Computed values

Within DFT-r2SCAN, TiRuC [P-62m] is found to have a colour CIELAB (L*) of 79, a colour CIELAB (a*) of -2, a colour CIELAB (b*) of 2 and a colour CIELAB (C*) of 2. Ta4ZnC3 [P63/mmc] was studied in DFT-r2SCAN, where its colour CIELAB (L*) equals 79, its colour CIELAB (a*) equals -2, its colour CIELAB (b*) equals -3 and its colour CIELAB (C*) equals 4. Y5Ge4 [Cmce] was studied in DFT-r2SCAN, where its colour CIELAB (L*) equals 72, its colour CIELAB (a*) equals -1, its colour CIELAB (b*) equals 4 and its colour CIELAB (C*) equals 4. RhCu3Al6 [Pnnm] was studied in DFT-r2SCAN, where its colour CIELAB (L*) equals 82, its colour CIELAB (a*) equals -5, its colour CIELAB (b*) equals 0.00 and its colour CIELAB (C*) equals 5.